First-principles data

A7 phosphorus [R3̄m]; r²SCAN+rVV10; elastic constant (C11): 204 GPa; elastic constant (C12): 64.6 GPa; elastic constant (C13): 23.0 GPa; elastic constant (C33): 73.2 GPa; elastic constant (C44): 103 GPa; elastic constant (C14): -37.9 GPa
monoclinic Ca₃O₆Se [P2₁/c]; r2SCAN meta-GGA; elastic constant (C46): -10.8 GPa
ScZrZnIn [Pmmm]; r2SCAN meta-GGA; elastic constant (C11): 128 GPa; elastic constant (C12): 74.8 GPa; elastic constant (C13): 71.2 GPa; elastic constant (C22): 144 GPa; elastic constant (C23): 45.5 GPa; elastic constant (C33): 136 GPa
monoclinic Ge₄NiRh₃ [Pm]; r2SCAN meta-GGA; elastic constant (C11): 316 GPa; elastic constant (C12): 131 GPa; elastic constant (C13): 129 GPa; elastic constant (C22): 196 GPa; elastic constant (C23): 133 GPa; elastic constant (C33): 246 GPa